Simulation summary

r2SCAN run on tetragonal PdIr7Si4 in I-42m, #121 finished: volume of the conventional unit cell (Z = 2) = 354.4 Å³
r2SCAN run on PmN in Fm-3m finished: volume of the conventional unit cell (Z = 4) = 132.9 Å³, volume per atom = 16.61 Å³
WC run on trigonal KBa2Nb3O9 in P-3m1, #164 finished: volume of the conventional unit cell = 200.5 Å³, number of atoms in the cell = 15, volume per atom = 13.37 Å³
r2SCAN run on rhombohedral Ir(NO2)3 in R-3, #148 finished: volume of the conventional unit cell (hexagonal axes) = 685.2 Å³, number of formula units Z = 6
PBE run on B20 manganese monosilicide in P213, #198 finished: volume of the conventional unit cell (8 atoms) = 92.15 Å³
MS-PBEl run on orthorhombic ordered Ba0.25Ca0.75O in Cmmm, #65 finished: volume of the conventional unit cell (16 atoms) = 259.3 Å³, volume per atom = 16.21 Å³
HISS run on tetragonal LuCoGe3 in I4mm, #107 finished: volume of the conventional unit cell (Z = 2) = 166.9 Å³
HSE06 run on orthorhombic Lu2GeO5 in Cmc21, #36 finished: volume of the conventional unit cell (Z = 4) = 419.5 Å³
PBEsol run on MoPt3 in Pm-3m finished: volume of the conventional unit cell = 60.35 Å³, number of formula units Z = 1
PBEsol run on Mg3ZnO4 in P4/mmm finished: volume of the conventional unit cell = 75.57 Å³, number of formula units Z = 1
r2SCAN run on tetragonal Ra9Sn4O17 in I-4, #82 finished: volume of the conventional unit cell (Z = 2) = 1072 Å³
PBE run on tetragonal thallium gallium telluride in I4/mcm, #140 finished: volume of the conventional unit cell (Z = 4) = 517.6 Å³
r2SCAN run on tetragonal YZr2Cu in P4mm, #99 finished: volume of the conventional unit cell = 89.40 Å³, number of atoms in the cell = 4
PBEsol run on orthorhombic UReB4 in Cmmm, #65 finished: volume of the conventional unit cell = 240.4 Å³, number of formula units Z = 4
LDA run on hexagonal Hg3S2Se in P63mc, #186 finished: volume of the conventional unit cell (Z = 2) = 312.1 Å³, volume per atom = 26.01 Å³
PBE run on cubic thallium vanadium sulfide in I-43m, #217 finished: volume of the conventional unit cell (16 atoms) = 452.6 Å³